DFT results

* RuZn<sub>3</sub> (P6<sub>3</sub>/mmc, hexagonal): PBEsol+DMFT γ<sub>el</sub> 4.112 mJ/(mol K²)
* alpha-Ti (P63/mmc), -2.4% uniaxial strain along [1-100], other dimensions held: PBEsol+DMFT γ<sub>el</sub> 2.666 mJ/(mol K²) [expt.: unstrained Ti (P63/mmc): Sommerfeld coefficient 3.3 mJ/(mol K²) (low temperature)]
* Ti2Sn (P63/mmc): PBEsol+DMFT γ<sub>el</sub> 2.103 mJ/(mol K²)
* FeNaP (P4/nmm, tetragonal), at p = 1.5 GPa: PBEsol+DMFT γ<sub>el</sub> 3.666 mJ/(mol K²)
* VSTe (P3m1, trigonal), lattice fixed to that of SnSTe: PBEsol+DMFT γ<sub>el</sub> 52.47 mJ/(mol K²)
* Pd<sub>2</sub>NbTa (P4/mmm, tetragonal): PBEsol+DMFT γ<sub>el</sub> 7.392 mJ/(mol K²)
* V<sub>5</sub>S<sub>4</sub> (I4/m, tetragonal): PBEsol+DMFT γ<sub>el</sub> 18.927 mJ/(mol K²)
* Mo<sub>2</sub>LuSi<sub>2</sub> (I4/mmm, tetragonal): PBEsol+DMFT γ<sub>el</sub> 11.755 mJ/(mol K²)